Simulation summary

Within r2SCAN, Ti5MoMn6 (space group Immm) is found to have a C$_{44}$ of 42.2 GPa, a C$_{55}$ of 99.2 GPa and a C$_{66}$ of 42.2 GPa.
Within r2SCAN+rVV10, ordered Mg$_{0.5}$Zn$_{0.5}$Se (space group P3m1) is found to have a shear elastic modulus of 21.0 GPa, an E-modulus of 56.2 GPa, a transverse contraction ratio of 0.34, a density ρ of 4.24 g/cm^3, a K of 57.8 GPa and a universal anisotropic index of 0.25.
Ni$_{3}$Al (trinickel aluminide) (space group P6$_{3}$/mmc) was studied in r2SCAN, where its EFG V$_{zz}$ (Ni) equals -2.50 ×10²¹ V/m², its asymmetry parameter of the electric field gradient at Ni equals 0.37, its magnitude of the Ni quadrupole coupling constant equals 9.80 MHz, its highest-frequency Ni NQR line equals 5.01 MHz, its EFG V$_{zz}$ (Al) equals -0.30 ×10²¹ V/m² and its asymmetry parameter of the electric field gradient at Al equals 0.36.
Within r2SCAN+D4, AlAs (aluminum arsenide) is found to have a computed min. direct gap of 2.71 eV. Experiment gives it a smallest direct gap of 2.95 eV (cubic).
Zn$_{3}$Ni$_{4}$Mn$_{2}$ (space group C2/m) was studied in LDA (remark: doubtful: it includes the strain energy of another functional's geometry), where its E$_{form}$ equals -0.11 eV per atom.
AgBa$_{6}$Si$_{2}$ (space group Immm) was studied in r2SCAN, where its ρλ along the worst axis equals 140 ×10⁻¹⁶ Ω m² and its transport spin polarization equals -6 %.
Within r2SCAN+U+rVV10, Ti$_{3}$SBr$_{7}$ (space group P3m1) is found to have an in-plane (ab) electron effective mass of 1.9 m₀ and an electron effective mass along the c axis of 22 m₀.
AgAlGeSe4 (space group I-4) (at 300 K) was studied in r2SCAN+rVV10, where its phonon frequency below which 50% of the heat is carried equals 26 cm-1 and its phonon frequency below which 90% of the heat is carried equals 71 cm-1.
Within rVV10, Te$_{4}$AsP$_{3}$Cl$_{4}$ (space group P3m1) (remark: doubtful: it relaxed to a cell whose proportions differ from the given one's by over 8%) is found to have a bulk elastic modulus of 36 GPa.
Within r2SCAN+rVV10, In$_{2}$Sr$_{3}$P$_{4}$ (space group Pnnm) is found to have a hole effective mass along the c axis of 0.25 m₀, a hole effective mass along the b axis of 0.62 m₀ and a hole effective mass along the a axis of 1.9 m₀.
BaPt(AsO4)2 (space group P-3) was studied in r2SCAN, where its As 4p orbital occupancy per atom equals 1.2, its normalized first moment of the occupied As 4p projected density of states about the VBM equals -5.11 eV, its O 2p orbital occupancy per atom equals 5.0 and its normalized first moment of the occupied O 2p projected density of states about the VBM equals -3.01 eV.
Within r2SCAN, PdCaBa$_{3}$O$_{6}$ (space group R$\bar{3}$c) is found to have a clamped-ion dielectric permittivity ε(∞) of 4.79, an ionic dielectric constant of 9.59, a refr. index of 2.19, a birefringence δ of 0.045, an optical reflectivity at photon energies below E$_{g}$ of 0.139 and a high-frequency polarizability α$_{∞}$ of 23.6 Å³ per formula unit.
orthorhombic Gd$_{3}$NbO$_{7}$ (010) covered by cubic SrN$_{2}$O$_{6}$ (100) was studied in r2SCAN+rVV10 with HSE06 band edges (remark: 4f levels left out), where its valence-band edge of SrN$_{2}$O$_{6}$ above that of Gd$_{3}$NbO$_{7}$ equals -2.76 eV and its conduction-band edge of SrN$_{2}$O$_{6}$ above that of Gd$_{3}$NbO$_{7}$ equals -1.24 eV.
NaGeTaO5 (space group C2/c) was studied in r2SCAN, where its electron DOS effective mass equals 0.77 m₀, its N$_{C}$ (300 K) equals 1.7e+19 cm⁻³, its CB1–CB2 separation equals 0.53 eV, its effective mass of holes equals 5.3 m₀, its DOS effective mass m*$_{DOS}$ (holes) equals 9.3 m₀ and its effective density of states in the valence band at 300 K equals 7.1e+20 cm⁻³.
Within derived from HSE06 and from an estimate of the branch point (r2SCAN), TlInTeO6 (space group P321) is found to have a shifted branch point energy E$_{BP}$ above the conduction band edge of 1.360 eV.
MnCsN$_{2}$ (space group Cmce) was studied in r2SCAN, where its average spin moment per Mn atom including induced moments equals 1.01 μB.